PET-MAD-S 1.6 (machine-learned potential) predicts that HfTaCN in Pmma has a conventional cell volume of 91.30 Å³, a number of atoms in the cell of 8 and a volume per atom of 11.41 Å³. r²SCAN predicts that orthorhombic HoAl in Cmcm, no. 63 has a conventional cell volume (Z = 4) of 191.7 Å³. r²SCAN gives tetragonal ZnTaN$_2$ in P4/mmm, no. 123 a conventional cell volume (Z = 1) of 41.02 Å³. mBEEF predicts that Mg2HgZnTe4 in Pmm2 has a conventional cell volume (8 atoms) of 261.1 Å³. GGA-PBEsol predicts that Pb6Sn4SeS3Te6 in C2 has a conventional cell volume of 1190 Å³, a number of atoms in the cell of 40 and a volume per atom of 29.74 Å³. r²SCAN predicts that RbClO4 in I41/amd has a conventional cell volume of 392.6 Å³, a number of formula units Z of 4 and a volume per atom of 16.36 Å³. GGA-PBE gives DyTaO4 in P2/c a conventional cell volume of 152.2 Å³ and a number of atoms in the cell of 12. r²SCAN predicts that TlLuYF7 in Cmcm has a conventional cell volume (40 atoms) of 670.8 Å³. MACE-MPA-0 (machine-learned potential) gives orthorhombic ScHfIr$_2$ in Cmmm, no. 65 (remark: doubtful: it relaxed to a cell whose proportions differ from the given one's by over 8%) a conventional cell volume (8 atoms) of 138.1 Å³. r²SCAN predicts that cubic MnCo$_2$Ru in F$\bar{4}$3m, no. 216 has a conventional cell volume of 201.0 Å³, a number of formula units Z of 4 and a volume per atom of 12.56 Å³. GGA-PBE gives Na3O(NO2) in Amm2 a conventional cell volume (14 atoms) of 204.8 Å³ and a volume per atom of 14.63 Å³. SevenNet-0 (machine-learned potential) predicts that rhombohedral KAgHN in R3m, no. 160 has a conventional cell volume (hexagonal axes) of 203.4 Å³, a number of atoms in the cell of 12 and a volume per atom of 16.95 Å³. EAM (force field) gives orthorhombic MgAg$_2$ in Cmcm, no. 63 a conventional cell volume of 224.3 Å³ and a number of atoms in the cell of 12. GGA-PBE predicts that rhombohedral SrLaTe$_2$ in R$\bar{3}$m, no. 166 has a conventional cell volume (hexagonal axes) of 427.3 Å³ and a number of formula units Z of 3. optPBE-vdW gives tetragonal Nb$_2$Ni in P4/nmm, no. 129 a conventional cell volume of 95.05 Å³, a number of formula units Z of 2 and a volume per atom of 15.84 Å³. GGA-PBEsol predicts that hexagonal ZrPdGa in P6$_3$/mmc, no. 194 has a conventional cell volume (6 atoms) of 99.37 Å³ and a volume per atom of 16.56 Å³.